Calculated properties

[r2SCAN+rVV10] SrMgBiF (space group P4/nmm, no. 129): volume of the unit cell (8 atoms) = 191.8 Å³
[r2SCAN] Rb2MgCaF6 (space group Fm-3m, no. 225): unit-cell volume (40 atoms) = 609.7 Å³
[PET-OMat-S (machine-learned potential)] PbMgSSe (space group P4/mmm, no. 123): cell volume V (Z = 1) = 98.41 Å³
[LDA] Pd (palladium): volume of the unit cell = 56.36 Å³, number of atoms in the cell = 4, volume per atom = 14.09 Å³
[rev-vdW-DF2] SbCl5 (antimony pentachloride) (space group P63/mmc, no. 194): unit cell volume = 376.6 Å³, number of atoms in the cell = 12, volume per atom = 31.38 Å³
[HSE06] Mg2Pd3Zn (space group P4/mmm, no. 123): unit cell volume (Z = 1) = 91.37 Å³, volume per atom = 15.23 Å³
[PET-MAD-S 1.6 (machine-learned potential)] Rb2KTeH (space group P4/mmm): volume of the conventional unit cell = 165.4 Å³, number of formula units Z = 1
[PBEsol] β-sodium disulfide: cell volume (8 atoms) = 172.6 Å³
[r2SCAN] LaPtSi (space group Imm2, no. 44): cell volume (Z = 4) = 251.2 Å³
[CHGNet 0.3.0 (machine-learned potential)] IrRh3Al12 (space group Imm2, no. 44): volume of the unit cell = 496.6 Å³, number of atoms in the cell = 32
[PET-OMat-S (machine-learned potential)] Sn2GeSeTe2 (space group P3m1): volume of the unit cell (6 atoms) = 180.2 Å³
[MS2] HfPdGa (space group P-6m2, no. 187) (remark: doubtful: the cell isn't fully relaxed): unit cell volume = 49.63 Å³, number of formula units Z = 1
[r2SCAN+U] CoGeF8 (space group P-1, no. 2): volume of the unit cell (Z = 1) = 121.8 Å³
[PET-OMAD-S (machine-learned potential)] WTiO4 (space group Cmmm, no. 65): conventional cell volume = 128.9 Å³, number of formula units Z = 2, volume per atom = 10.74 Å³
[r2SCAN] IrPtSi (space group Pnma): volume of the unit cell (12 atoms) = 169.4 Å³
[rVV10] W2Mo2S5Se3 (space group P3m1, no. 156): conventional cell volume = 234.9 Å³, number of formula units Z = 1
[MS-PBEl] Ge2Si3C3 (space group P3m1, no. 156): unit cell volume (Z = 1) = 103.2 Å³
[PET-OMat-S (machine-learned potential)] Na2AlScTeSe3 (space group C2/m): unit-cell volume = 777.9 Å³, number of formula units Z = 4
[r2SCAN] Zr3Al2Ge (space group Cmcm): conventional cell volume (24 atoms) = 468.2 Å³, volume per atom = 19.51 Å³
[LDA] CdInGaSe4 (space group P222, no. 16): volume of the unit cell (Z = 1) = 180.3 Å³, volume per atom = 25.76 Å³
[r2SCAN] MgCu2TiTe4 (space group Fmm2, no. 42): unit cell volume = 919.4 Å³, number of atoms in the cell = 32, volume per atom = 28.73 Å³
[PBEsol] MgFe2O4 (space group Fd-3m) (remark: not the ground state): unit cell volume = 590.5 Å³, number of formula units Z = 8
[HSE12s] Nb4RuAlC2 (space group P-6m2): unit cell volume (Z = 1) = 111.4 Å³
[r2SCAN+D3(BJ)-ATM] MgSc2SnO6 (space group P-3m1, no. 164): unit cell volume = 122.1 Å³, number of formula units Z = 1
[PBE] VNbC2 (space group P4/mmm): cell volume = 41.06 Å³, number of atoms in the cell = 4, volume per atom = 10.27 Å³
[r2SCAN] RbAsBrF3 (space group P-1, no. 2): volume of the unit cell (Z = 2) = 263.6 Å³
[PBE] NbZrCrN3 (space group I4mm, no. 107): unit cell volume (12 atoms) = 130.3 Å³
[MACE-MPA-0 (machine-learned potential)] SrPbCuO3 (space group Imm2): cell volume = 183.1 Å³, number of formula units Z = 2
[r2SCAN+U] K2Cu3FeF12 (space group P-1, no. 2): cell volume (18 atoms) = 258.8 Å³
[r2SCAN+rVV10] Ba2CoAs2 (space group C2/m): unit-cell volume (Z = 4) = 586.2 Å³
[LDA] In3AlNP3 (space group Cm): conventional cell volume = 329.3 Å³, number of atoms in the cell = 16
[PBEsol] Co2Al2PbSi (space group Imma): cell volume V (Z = 4) = 365.0 Å³